Ba2HgO2Br2 [C2/m] by SevenNet-l3i5+D3(BJ) (machine-learned potential) → unit cell volume 375.0 Å³, number of formula units Z 2, volume per atom 26.78 Å³
W2RuN [P-6m2] by HSE → unit cell volume (4 atoms) 49.40 Å³, volume per atom 12.35 Å³
MnPdRhSe<sub>4</sub> [No. 8] by r²SCAN → unit cell volume 279.2 Å³, number of formula units Z 2, volume per atom 19.94 Å³
AgNiCl3 [R-3] by r²SCAN → unit cell volume (hexagonal axes) 622.5 Å³, number of formula units Z 6
CsScS2O8 [P-3m1] by LDA → unit cell volume 191.0 Å³, number of atoms in the cell 12
MgCdZnF6 [P42nm] by r²SCAN → unit cell volume 224.3 Å³, number of formula units Z 2
In3GaSbAs3 [R3m] by LC-ωPBE+SOC → unit cell volume (hexagonal axes) 644.4 Å³, number of formula units Z 3
Ta<sub>5</sub>NbN<sub>3</sub> [No. 8] by MACE-MPA-0 (machine-learned potential) → unit cell volume 244.9 Å³, number of formula units Z 2, volume per atom 13.61 Å³
NaCl-type scandium monocarbide by r²SCAN → unit cell volume 102.4 Å³, number of formula units Z 4
La<sub>3</sub>Al<sub>4</sub> [No. 71] by r²SCAN → unit cell volume (Z = 2) 394.7 Å³, volume per atom 28.19 Å³
rhombohedral boron carbide by GGA-PBEsol → unit cell volume (hexagonal axes, Z = 9) 330.0 Å³, volume per atom 7.333 Å³
defect chalcopyrite HgIn<sub>2</sub>Te<sub>4</sub> by revPBE+D3 → unit cell volume (Z = 2) 475.4 Å³, volume per atom 33.96 Å³